Computed values

With r2SCAN with HSE06 band edges, we obtain for V(Ir) in Y3IrO6 [R-3, #148] (site 3a at 0 0 0) (remark: further charges may be stable) a triple acceptor level (2-/3-) above Ev of 1.51 eV and a triple acceptor level (2-/3-) below Ec of 2.34 eV.

Calculations on Cl on O's site in SrO2 [C2/c] with r2SCAN with HSE06 band edges yield a donor level (1+/0) above Ev of 1.65 eV, a donor level (1+/0) below Ec of 3.53 eV, an acceptor level (0/1-) above Ev of 2.14 eV and an acceptor level (0/1-) below Ec of 3.04 eV.

With DD-RSH-CAM, we obtain for interstitial H in Ca2Ta2O7 [C2/m] a transition level (1+/1-) above Ev of 5.84 eV and a transition level (1+/1-) below Ec of 2.54 eV.

With r2SCAN with HSE06 band edges, we obtain for H(i) in Zn7P10 [Fdd2, #43] a transition level (1+/1-) above Ev of 1.54 eV and a transition level (1+/1-) below Ec of 0.57 eV.